Simulation summary

The (101) face of tetragonal Ti2Sr3O5F4 [I4/mmm] (terminated by a half layer of Sr, with O beneath) was studied in r²SCAN, where its azimuthally averaged tensile surface stress equals 0.0 N/m.

Within r²SCAN, the (10-12) face of trigonal SrZn2P2 (strontium zinc phosphide) [P-3m1] (P-terminated, with Zn beneath) is found to have an azimuthally averaged tensile surface stress of 0.3 N/m.

The (100) face of half-Heusler BiNiDy (terminated by a half layer of Ni, with DyBi beneath) was studied in r²SCAN (remark: 4f levels left out), where its azimuthally averaged tensile surface stress equals 0.0 N/m.

The (001) surface of CuZn2AlSe4 [I-42m] (ending in half a plane of Zn over 2 Se) was studied in r²SCAN, where its azimuthally averaged tensile surface stress equals -0.1 N/m.

The (10-1) face of triclinic Fe3Al2Si3 (iron aluminum silicide) [P-1] (FeAl-terminated, with Si beneath) was studied in r²SCAN, where its azimuthally averaged tensile surface stress equals 1.9 N/m.

Within r2SCAN+rVV10, the (110) surface of Pb3SnTe4 [P4/mmm] (ending in Pb3SnTe4 over Pb3SnTe4) is found to have an azimuthally averaged tensile surface stress of 0.0 N/m.

Within r²SCAN, the (100) face of Heusler SnMnRh2 [Fm-3m] (terminated by a half layer of MnSn, with 2 Rh beneath) is found to have an azimuthally averaged tensile surface stress of 2.6 N/m.

The (111) surface of Nb6RhPd [Pm-3] (ending in half a plane of Pd over 3 Nb) was studied in r²SCAN, where its azimuthally averaged tensile surface stress equals 2.7 N/m.